compound & space group & theory & result \\
\hline
As$_{3}$Ca$_{2}$GeIr$_{4}$ & P$\bar{4}$m2 & DFT-r2SCAN & field gradient Vzz (Ca) 0.80 ×10²¹ V/m²; field gradient's asymmetry (Ca) 0.66; quadrupole coupling size (Ca) 0.794 MHz; highest NQR line (Ca) 0.162 MHz; field gradient Vzz (Ge) -7.80 ×10²¹ V/m²; field gradient's asymmetry (Ge) 0.00 \\
As$_{4}$Ir$_{3}$La$_{2}$Zn & P$\bar{4}$m2 & DFT-r2SCAN & field gradient Vzz (La) 2.51 ×10²¹ V/m²; field gradient's asymmetry (La) 0.76; quadrupole coupling size (La) 12.5 MHz; highest NQR line (La) 2.51 MHz; field gradient Vzz (Zn) -1.48 ×10²¹ V/m²; field gradient's asymmetry (Zn) 0.00 \\
C$_{2}$GeSc$_{4}$ & Cmcm & DFT-r2SCAN & field gradient Vzz (Ge) 11.0 ×10²¹ V/m²; field gradient's asymmetry (Ge) 0.30; quadrupole coupling size (Ge) 52.1 MHz; highest NQR line (Ge) 8.62 MHz; field gradient Vzz (C) 0.37 ×10²¹ V/m²; field gradient's asymmetry (C) 0.01 \\
GeP$_{3}$Y$_{4}$ & Pm$\bar{3}$m & DFT-r2SCAN & field gradient Vzz (Ge) 0.00 ×10²¹ V/m²; field gradient Vzz (P) -0.69 ×10²¹ V/m²; field gradient's asymmetry (P) 0.00 \\
NaYI4 & P2/m & r2SCAN+rVV10 & field gradient Vzz (Na) 0.34 ×10²¹ V/m²; field gradient's asymmetry (Na) 0.29; quadrupole coupling size (Na) 0.847 MHz; highest NQR line (Na) 0.429 MHz; field gradient Vzz (Y) -4.76 ×10²¹ V/m²; field gradient's asymmetry (Y) 0.17 \\
La$_{2}$O$_{6}$RhYb & P2$_{1}$/c & DFT-r2SCAN & field gradient Vzz (La) -12.5 ×10²¹ V/m²; field gradient's asymmetry (La) 0.24; quadrupole coupling size (La) 62.5 MHz; highest NQR line (La) 13.3 MHz; field gradient Vzz (Rh) 2.07 ×10²¹ V/m²; field gradient's asymmetry (Rh) 1 \\
AuRhTe4 & P2/m & r2SCAN+rVV10 & field gradient Vzz (Rh) 2.91 ×10²¹ V/m²; field gradient's asymmetry (Rh) 0.07 \\
C$_{2}$NiPa$_{2}$ & I4/mmm & DFT-r2SCAN & field gradient Vzz (Ni) -6.33 ×10²¹ V/m²; field gradient's asymmetry (Ni) 0.00; quadrupole coupling size (Ni) 24.8 MHz; highest NQR line (Ni) 12.4 MHz; field gradient Vzz (C) 0.05 ×10²¹ V/m²; field gradient's asymmetry (C) 0.00 \\
Ag$_{6}$Ge$_{2}$Y & P4/mmm & DFT-r2SCAN & field gradient Vzz (Y) 3.38 ×10²¹ V/m²; field gradient's asymmetry (Y) 0.00; field gradient Vzz (Ge) 5.91 ×10²¹ V/m²; field gradient's asymmetry (Ge) 0.00; quadrupole coupling size (Ge) 28.0 MHz; highest NQR line (Ge) 4.67 MHz \\
Cs2Th(NO3)6 & P21/c & DFT-r2SCAN & field gradient Vzz (Cs) 2.96 ×10²¹ V/m²; field gradient's asymmetry (Cs) 0.82; quadrupole coupling size (Cs) 0.245 MHz; highest NQR line (Cs) 0.049 MHz; field gradient Vzz (Th) 8.52 ×10²¹ V/m²; field gradient's asymmetry (Th) 0.62 \\
Tl2In2SnI6 & C2/m & r2SCAN+rVV10 & field gradient Vzz (Tl) 2.55 ×10²¹ V/m²; field gradient's asymmetry (Tl) 0.51; field gradient Vzz (In) 0.93 ×10²¹ V/m²; field gradient's asymmetry (In) 0.09; quadrupole coupling size (In) 17.3 MHz; highest NQR line (In) 2.88 MHz \\
NdPdGe2 & Cmcm & DFT-r2SCAN & field gradient Vzz (Pd) -1.52 ×10²¹ V/m²; field gradient's asymmetry (Pd) 0.39; quadrupole coupling size (Pd) 24.2 MHz; highest NQR line (Pd) 7.06 MHz \\
cesium lanthanum double tungstate & C2/c & DFT-r2SCAN & field gradient Vzz (Cs) 4.97 ×10²¹ V/m²; field gradient's asymmetry (Cs) 0.62; quadrupole coupling size (Cs) 0.412 MHz; highest NQR line (Cs) 0.085 MHz; field gradient Vzz (La) -8.39 ×10²¹ V/m²; field gradient's asymmetry (La) 0.71 \\
LiInNpCl6 & P-31c & r2SCAN+U & field gradient Vzz (Li) -0.009 ×10²¹ V/m²; field gradient's asymmetry (Li) 0.00; quadrupole coupling size (Li) 0.0085 MHz; highest NQR line (Li) 0.0043 MHz; field gradient Vzz (In) -1.50 ×10²¹ V/m²; field gradient's asymmetry (In) 0.00 \\
BaCa$_{3}$Ge$_{2}$ & Pmc2$_{1}$ & DFT-r2SCAN & field gradient Vzz (Ba) 7.28 ×10²¹ V/m²; field gradient's asymmetry (Ba) 0.43; quadrupole coupling size (Ba) 41.6 MHz; highest NQR line (Ba) 21.4 MHz \\
Ag$_{3}$S$_{8}$SnY$_{3}$ & R$\bar{3}$m & DFT-r2SCAN & field gradient Vzz (Ag) 1.55 ×10²¹ V/m²; field gradient's asymmetry (Ag) 0.31; field gradient Vzz (Y) 4.22 ×10²¹ V/m²; field gradient's asymmetry (Y) 0.36; field gradient Vzz (Sn) -1.55 ×10²¹ V/m²; field gradient's asymmetry (Sn) 0.00 \\